Simulation summary

1. orthorhombic Ir3Zn5 [Amm2]: r2SCAN density 13.58 g/cm³, cohesive energy per atom 3.75 eV atom⁻¹, DOS at the Fermi level 0.353 per eV per atom
2. tetragonal MoPt8 [I4/mmm]: r2SCAN density 20.04 g/cm³, nearest-neighbor distance averaged over all atoms 2.728 Å, lattice constant a 8.375 Å, unit cell dimension c 3.914 Å, ⟨d⟩ from the Mo site to its 12 NNs 2.741 Å
3. tetragonal BaIn6Ge2 [P4/mmm]: r2SCAN density 6.67 g/cm³
4. CrTiTe4 [C2/m]: r2SCAN+rVV10 density 6.30 g/cm³, formation energy ΔE_cp relative to the most competing phases 14 meV/atom, cohesive energy per atom 3.71 eV atom⁻¹, DOS at the Fermi level 0.35 per eV per atom